crystal; functional; remark; harmonic Allen-Feldman heat conductivity at room temperature [W m⁻¹ K⁻¹]; thermal diffusivity at room temperature [mm²/s]
amorphous Hf40Si37Al23 oxide; r²SCAN+rVV10; "a learned potential made the glass; this method failed its lab check; its conductivities tend to be low"; 0.728; 0.327
amorphous Ge47Sb9Se29Te15; r²SCAN+rVV10; "a learned potential made the glass; this method failed its lab check; its conductivities tend to be low"; 0.188; 0.132
amorphous C-H (19 at.% H, balance C, 2.298 g/cm3); r²SCAN+rVV10; "a learned potential made the glass; this method failed its lab check; its conductivities tend to be low"; 1.58; 0.859
amorphous Sn0.15Ge0.2As0.3Te0.35; r²SCAN+rVV10; "a learned potential made the glass; this method failed its lab check; its conductivities tend to be low"; 0.157; 0.117
amorphous hafnium scandium silicon oxynitride (Sc/(Hf+Sc+Si) = 0.2, Si/(Hf+Sc+Si) = 0.05, N/(N+O) = 0.5); r²SCAN+rVV10; "a learned potential made the glass; this method failed its lab check; its conductivities tend to be low"; 0.781; 0.321
amorphous Ta0.52Nb0.41Ge0.07O2.465; r²SCAN+rVV10; "a learned potential made the glass; this method failed its lab check; its conductivities tend to be low"; 0.668; 0.322
amorphous hafnium lanthanum oxynitride (La/(Hf+La) = 0.44, N/(N+O) = 0.24); r²SCAN+rVV10; "a learned potential made the glass; this method failed its lab check; its conductivities tend to be low"; 0.749; 0.336